[r2SCAN] LiMn3Te4 in Pm-3m: net magnetic moment = 14.0 μB per formula unit
[PBEsol] L21 Co₂NiGe (remark: another spin order may be lower): magnetic moment per formula unit = 2.37 μB
[r2SCAN] LiMg₃In₂ in #123: net moment = 0.00 μB per formula unit
[r2SCAN] TiRh₃Al₂ in #129: magnetic moment = 0.00 μB/formula unit
[r2SCAN] VNiP in P-62m: net moment = 1.58 μB/formula unit
[BEEF-vdW] Ca2MnN3 in P-1 (remark: other calculations of this phase find no net moment): net magnetic moment per formula unit = 0.88 μB
[r2SCAN] NaCl-type tantalum monosulfide: total magnetic moment = 0.00 μB/formula unit
[HSE06+D3] MgIn₂Te₂Se₂ in #5: magnetic moment = 0.00 μB/formula unit
[r2SCAN] Li₃SrOsN₃ in #148: total magnetic moment = 0.00 μB/formula unit
[PBE] LaNbN₂S in #99: net moment = 0.00 μB per formula unit
[r2SCAN] SnSb₃ in #166: total magnetic moment = 0.00 μB/formula unit
[PBEsol] MnFe₂Co₃Ni₄ in #25 (remark: doubtful; another spin order may be lower): magnetic moment = 9.62 μB/formula unit
[r2SCAN] HgTi(AsO₄)₂ in #12: net moment per formula unit = 0.00 μB
[PBEsol] CrCoPt₂ in #139 (remark: not the ground state): magnetic moment = 3.01 μB per formula unit
[r2SCAN] HfNb8WC8H2 in Cm: magnetic moment = 0.00 μB/formula unit
[PBE] Rb₂PdTeO₅ in #11: magnetic moment = 0.00 μB/formula unit